Computed values

cubic Pt2Co21B6 in Fm-3m by PBE (remark: another spin order may be lower) -> total magnetic moment 25.66 μB per formula unit
orthorhombic TaNbMn4 in Amm2 by PBE -> total magnetic moment 0.00 μB per formula unit
Li2Mn2Ge2O7 in Ama2 by PBE+U -> total magnetic moment 0.00 μB per formula unit
tetragonal HgZn3Te4 in I-42m by r2SCAN -> total magnetic moment 0.00 μB per formula unit
monoclinic CaMnF6 in C2/m by PBEsol (remark: other calculations of this phase find no net moment) -> total magnetic moment 3.00 μB per formula unit
Pt2GaSb in Pmn21 by r2SCAN+rVV10 -> total magnetic moment 0.00 μB per formula unit
tetragonal Rb2MnI4 in I4/mmm by r2SCAN -> total magnetic moment 0.00 μB per formula unit
tetragonal MgMn2Si2 in I4/mmm by r2SCAN -> total magnetic moment 0.00 μB per formula unit
Hf3C2N in P-3m1 by r2SCAN -> total magnetic moment 0.00 μB per formula unit
orthorhombic Co2Pt3Ga in Immm by r2SCAN -> total magnetic moment 4.68 μB per formula unit
hexagonal HfMn6Sn6 in P6/mmm by r2SCAN -> total magnetic moment 0.00 μB per formula unit
CoPt3Cu2 in P3m1 by revPBE (remark: another spin order may be lower) -> total magnetic moment 2.29 μB per formula unit
cubic Cs2TlFeF6 in Fm-3m by r2SCAN+U -> total magnetic moment 0.00 μB per formula unit
Y3Ni2RuGa3 in P-62m by r2SCAN -> total magnetic moment 0.00 μB per formula unit
tetragonal Mn2AuZn in P4/mmm by PBE (remark: not the ground state) -> total magnetic moment 7.55 μB per formula unit
rhombohedral Rh2Ge3Te3 in R-3 by r2SCAN -> total magnetic moment 0.00 μB per formula unit
Mg3SnO5 in Cmcm by r2SCAN -> total magnetic moment 0.00 μB per formula unit
rhombohedral BaGdO2 in R-3m by MS1 (remark: other calculations of this phase find no net moment) -> total magnetic moment 7.02 μB per formula unit
monoclinic Ta2ReS6 in Cm by optB86b-vdW -> total magnetic moment 0.00 μB per formula unit
trigonal Si7C4N4 in P3m1 by r2SCAN -> total magnetic moment 0.00 μB per formula unit
ZrTiTaW2C5 in P3m1 by r2SCAN -> total magnetic moment 0.00 μB per formula unit
SrMgF4 in Cmcm by PBE0 -> total magnetic moment 0.00 μB per formula unit
tetragonal VNbO4 in I-4m2 by PBEsol (remark: another spin order may be lower) -> total magnetic moment 1.83 μB per formula unit
rhombohedral UTa4C5 in R-3m by r2SCAN (remark: the magnetic order is undecided) -> total magnetic moment 0.00 μB per formula unit